First-principles data

Task: estimate the r2SCAN+rVV10 result for NiV2Te6 (space group C2/m) (remark: metallic, and in good metals electrons carry most of the heat).
Answer: B/G ratio 2.29, longitudinal speed of sound 2.83 km s⁻¹, transverse acoustic velocity 1.49 km s⁻¹, average sound velocity 1.66 km s⁻¹, Debye temperature 169 K and theoretical minimum κ_L 0.38 W m⁻¹ K⁻¹

Task: estimate the r2SCAN result for Mg4GeSi (space group R-3m).
Answer: Ge 4s electron count per atom (filled states) 1.7, occupied Ge 4s band centre relative to the VBM -8.57 eV, Ge 4p electron count per atom (filled states) 4.7, occupied Ge 4p band centre relative to the VBM -2.27 eV, Si 3p electron count per atom (filled states) 4.6 and occupied Si 3p band centre relative to the VBM -2.30 eV

Q: What does HSE06 give for LaAlBr6 (space group Fm-3m)?
A: The lowest ω_opt(Γ) (< 0 if imaginary) is -32.13 1/cm.

Task: estimate the RPBE result for the (112) surface of HfPd6Ge (space group P4/mmm).
Answer: RPBE adsorption energy of H -0.49 eV, RPBE adsorption energy of S -1.60 eV and difference in energy of adsorption (H minus S) at the GGA-RPBE level 1.11 eV

Task: estimate the r2SCAN result for monoclinic Ga2O3 (T = 600 K).
Answer: median phonon MFP for thermal transport 27 nm, κ-weighted median phonon speed 3.6 km s⁻¹ and median phonon scattering time for heat-carrying modes 7.0 ps

Task: estimate the r2SCAN result for K3CuF7 (space group P4/mbm).
Answer: K 3p electron count per atom (filled states) 6.0, E_F-referenced center of mass of the occupied K 3p partial DOS -10.06 eV, Cu 3d electron count per atom (filled states) 8.6, E_F-referenced center of mass of the occupied Cu 3d partial DOS -4.53 eV, F 2p electron count per atom (filled states) 5.6 and E_F-referenced center of mass of the occupied F 2p partial DOS -2.17 eV

Q: What does r2SCAN give for Au4SnSb (space group F-43m)?
A: The bare Drude plasma energy is 5.04 eV, the lowest plasmon frequency is 11.91 eV, the solar absorptance of an opaque sample is 38 %, the T_vis of a 10 nm film is 19 % and the average interband contribution to Im(ε) in the 800–2500 nm range is 42.

Task: estimate the HSE06 with spin–orbit coupling result for holes in Ba3In2O5F2 (space group I4/mmm).
Answer: thermoelectric power (TEP) at 900 K with doping of 1e+18 per cubic centimetre 658 μV K⁻¹, thermoelectric power (TEP) at 900 K with doping of 1e+19 per cubic centimetre 459 μV K⁻¹, thermoelectric power (TEP) at 900 K with doping of 1e+20 per cubic centimetre 261 μV K⁻¹ and thermoelectric power (TEP) at 900 K with doping of 1e+21 per cubic centimetre 78 μV K⁻¹

Q: What does r2SCAN+rVV10 give for In2GaBr3 (space group Immm)?
A: The Br 4p electron count per atom (filled states) is 5.3 and the occupied Br 4p band centre relative to the VBM is -3.32 eV.

Q: What does r2SCAN give for Sr2Pd3AuAl4 (space group P-4m2)?
A: The average volume of strontium atoms by Bader partitioning is 18.4 Å3, the average volume of palladium atoms by Bader partitioning is 31.1 Å3, the average volume of gold atoms by Bader partitioning is 29.9 Å3 and the average volume of aluminum atoms by Bader partitioning is 11.0 Å3.

Task: estimate the r2SCAN result for Sc2HfZrAs4 (space group P2/m).
Answer: DOS(E_F) (with SOC) 0.42 per eV per atom

Q: What does PET-OMAD-S (machine-learned potential) give for CdHgSeS (space group R3m) (1/1 SL)?
A: The heat of formation is -0.28 eV per atom.

Q: What does r2SCAN give for Y3ZnN (space group Pm-3m)?
A: The average volume per atom is 21.6 Å³/atom.

Q: What does r2SCAN+rVV10 give for Rb3K3MgI8 (space group R-3m)?
A: The electric field gradient V_zz at Rb is 2.25 ×10²¹ V/m², the (V_xx − V_yy)/V_zz at the Rb site is 0.66, the abs(C_Q) for Rb is 7.25 MHz, the highest-frequency Rb NQR line is 3.88 MHz, the electric field gradient V_zz at K is 0.86 ×10²¹ V/m² and the (V_xx − V_yy)/V_zz at the K site is 0.82.

Task: estimate the r2SCAN result for HgSc(CO3)2 (space group P-1).
Answer: calculated direct gap E_g,dir with spin-orbit coupling included 2.93 eV

Task: estimate the r2SCAN result for LaNiIrAl5 (space group Imm2).
Answer: abs(C_Q) for Ni 6.96 MHz and highest-frequency Ni NQR line 3.98 MHz